{"formula": "BaTeSe2", "sg": "P4mm", "xc": "PET-OMAD-S (machine-learned potential)", "unit cell volume [Å³]": 120.7, "number of formula units Z": 1}
{"formula": "rock-salt indium mononitride", "sg": "Fm-3m", "xc": "GGA-PBE", "unit cell volume (Z = 4) [Å³]": 105.8}
{"formula": "MgHgPBr", "sg": "R3m", "xc": "PET-OMat-S (machine-learned potential)", "unit cell volume (hexagonal axes) [Å³]": 355.8, "number of atoms in the cell": 12}
{"formula": "AlInSe3", "sg": "R3m", "xc": "rev-vdW-DF2", "conventional cell volume (hexagonal axes, 15 atoms) [Å³]": 376.0}
{"formula": "AmPdH3", "sg": "Pm-3m", "xc": "r²SCAN", "unit cell volume [Å³]": 54.20, "number of atoms in the cell": 5, "volume per atom [Å³]": 10.84}
{"formula": "LaNiAcO4", "sg": "I4mm", "xc": "r²SCAN+U", "unit cell volume (Z = 2) [Å³]": 197.0, "volume per atom [Å³]": 14.07}
{"formula": "Cd4STe3", "sg": "P-4m2", "xc": "Stillinger-Weber (force field)", "unit cell volume [Å³]": 252.2, "number of formula units Z": 1}
{"formula": "strontium gallium sulfide (SrGa2S4)", "sg": "Fddd", "xc": "r²SCAN", "unit-cell volume [Å³]": 5311, "number of atoms in the cell": 224}
{"formula": "LaPt2Si2", "sg": "P21/c", "xc": "r²SCAN", "volume of the conventional unit cell (Z = 4) [Å³]": 367.2}
{"formula": "Mg2Sn2GeO8", "sg": "C2/m", "xc": "MACE-MPA-0 (machine-learned potential)", "cell volume [Å³]": 316.8, "number of formula units Z": 2}
{"formula": "ZnHg5Se4Te2", "sg": "P3m1", "xc": "HISS", "volume of the conventional unit cell [Å³]": 356.6, "number of formula units Z": 1}
{"formula": "Cu3VSSe3", "sg": "R3m", "xc": "GGA-PBEsol", "volume of the conventional unit cell (hexagonal axes) [Å³]": 488.4, "number of atoms in the cell": 24, "volume per atom [Å³]": 20.35}
{"formula": "Pb3Si", "sg": "P-4m2", "xc": "PET-OMAD-S (machine-learned potential)", "unit cell volume (Z = 1) [Å³]": 141.2}
{"formula": "Sc3O4", "sg": "P21/c", "xc": "r²SCAN", "volume of the conventional unit cell [Å³]": 725.8, "number of formula units Z": 8}
{"formula": "antimony tritelluride (Sb2Te3)", "sg": "Cmcm", "xc": "rev-vdW-DF2", "cell volume V (Z = 4) [Å³]": 603.8}
{"formula": "SnSi2", "sg": "Cm", "xc": "PET-OMat-S (machine-learned potential)", "unit-cell volume [Å³]": 597.6, "number of formula units Z": 8}
{"formula": "La2Pd3NiAl2", "sg": "P3m1", "xc": "PET-OMat-S (machine-learned potential)", "unit cell volume (Z = 1) [Å³]": 163.9, "volume per atom [Å³]": 20.49}
{"formula": "HfRu6Ga5", "sg": "Cmmm", "xc": "r²SCAN", "unit-cell volume [Å³]": 336.7, "number of atoms in the cell": 24, "volume per atom [Å³]": 14.03}
{"formula": "Au8In2Ga", "sg": "Immm", "xc": "r²SCAN", "conventional cell volume (22 atoms) [Å³]": 409.6, "volume per atom [Å³]": 18.62}
{"formula": "K2S", "sg": "P-6", "xc": "r²SCAN+rVV10", "cell volume V (Z = 7) [Å³]": 647.9}
{"formula": "Zn3SeTe2", "sg": "C222", "xc": "Stillinger-Weber (force field)", "remark": "doubtful: it relaxed to a cell whose proportions differ from the given one's by over 8%", "conventional cell volume [Å³]": 298.2, "number of formula units Z": 2}
{"formula": "NbFeRu2", "sg": "P4/mmm", "xc": "r²SCAN", "unit-cell volume (Z = 1) [Å³]": 58.36}
{"formula": "MgZrS3", "sg": "C2/m", "xc": "r²SCAN+rVV10", "volume of the conventional unit cell [Å³]": 426.2, "number of atoms in the cell": 20}
{"formula": "Ni3AgAl4", "sg": "P4/mmm", "xc": "SevenNet-l3i5 (machine-learned potential)", "cell volume V (Z = 1) [Å³]": 106.2}